{"compound": "InNi2Co2Sb", "space_group": "P-6m2, no. 187", "method": "r2SCAN", "remark": "not the ground state; doubtful", "bulk modulus K [GPa]": 144}
{"compound": "ordered Sn0.5Si0.5O2", "space_group": "Cc, no. 9", "method": "r2SCAN", "atomic volume [Å3/atom]": 10.3}
{"compound": "C9H8CuN4O3", "space_group": "P-1, no. 2", "method": "r2SCAN+rVV10", "modulus of rigidity [GPa]": 7.7, "Young's modulus [GPa]": 19.9, "Poisson's ratio ν": 0.29, "ρ [g/cm³]": 1.81, "K [GPa]": 12.6, "A_U": 4.0}
{"compound": "CsSbO2", "space_group": "C2/c, no. 15", "method": "r2SCAN", "electron Fröhlich parameter α_e": 3.78, "electron polaron stabilization energy [meV]": 139, "mean LO phonon frequency ω_LO [meV]": 35}
{"compound": "Ga2Zn3CdAg2S8", "space_group": "P1, no. 1", "system": "Cd vacancy (V_Cd)", "method": "DD-RSH-CAM", "remark": "further charges may be stable", "transition level ε(2+/0) measured from the VBM [eV]": 0.82, "transition level ε(2+/0) measured down from the CBM [eV]": 2.47, "transition level ε(0/2-) measured from the VBM [eV]": 1.23, "transition level ε(0/2-) measured down from the CBM [eV]": 2.05}
{"compound": "double perovskite tricalcium tungstate", "method": "DD-RSH-CAM with spin-orbit coupling", "computed DD-RSH-CAM minimum direct gap minus fundamental gap [eV]": 0.19}
{"compound": "LaSc(BH4)6", "space_group": "Fm-3", "method": "r2SCANh", "atomic volume [Å3/atom]": 10.5}
{"compound": "Au2Ag", "space_group": "I41/amd, no. 141", "method": "r2SCAN", "formation energy from the elements [eV atom⁻¹]": -0.07}
{"compound": "AsPS3", "space_group": "Ima2, no. 46", "method": "r2SCAN+rVV10", "hole effective mass along [010] [m_e]": 0.32, "effective hole mass along the crystallographic c axis [m_e]": 5.9, "hole eff. mass (a direction) [m_e]": 21}
{"compound": "Zn3Cu4Pt", "space_group": "Pmma, no. 51", "method": "r2SCAN", "average atomic basin volume of platinum from Bader analysis [Å³]": 18.7, "average atomic basin volume of copper from Bader analysis [Å³]": 11.9, "average atomic basin volume of zinc from Bader analysis [Å³]": 11.9}
{"compound": "PtNb3C", "space_group": "Cmcm, no. 63", "method": "r2SCAN", "density of states at the Fermi level with spin-orbit coupling [per eV per atom]": 0.70, "atomization energy per atom with SOC [eV atom⁻¹]": 6.96}
{"compound": "Ni6MnTa", "space_group": "P4/mmm, no. 123", "method": "HSE06", "DOS within ~0.2 eV of E_F [states/eV per atom]": 0.266, "spin polarization around the Fermi energy [%]": -52.05, "maximum spin magnetic moment on a single atom [μB]": 4.112}